TiTa5 [Cmmm] was studied in DFT (r2SCAN), where its enthalpy of formation equals 0.0 eV per atom.
Within r2SCAN-L, LiH3S2 [C2/m] (remark: doubtful: it includes the strain energy of another functional's geometry) is found to have an enthalpy of formation of -0.5 eV per atom.
scottyite (BaCu₂Si₂O₇) was studied in r2SCAN+U, where its enthalpy of formation equals -2.5 eV per atom.
Nb₃MoN₂ [P3m1, no. 156] was studied in DFT (r2SCAN), where its enthalpy of formation equals -0.7 eV per atom.
Within DFT (r2SCAN), Fe₅Co₃ [I4/mmm, no. 139] is found to have an enthalpy of formation of -0.2 eV per atom.
AgGaP₂Se₅S [P1, no. 1] was studied in r2SCAN+D3(BJ), where its enthalpy of formation equals -0.3 eV per atom.
Ba₃Zn₂Si₂ [C2/m, no. 12] was studied in DFT (r2SCAN), where its enthalpy of formation equals -0.4 eV per atom.
Within DFT (r2SCAN), AgAuTe [F4̄3m, no. 216] is found to have an enthalpy of formation of 0.0 eV per atom.
Within DFT (r2SCAN), Y₃Pd₃Al₈ [Immm, no. 71] is found to have an enthalpy of formation of -0.7 eV per atom.
LaZnSn [P63/mmc] was studied in DFT (r2SCAN), where its enthalpy of formation equals -0.8 eV per atom.
Within DFT (r2SCAN), YAg₂F₆ [Immm, no. 71] is found to have an enthalpy of formation of -2.7 eV per atom.
Within revPBE, Ba₉SrTi₁₀O₃₀ [P4, no. 75] is found to have an enthalpy of formation of -2.9 eV per atom.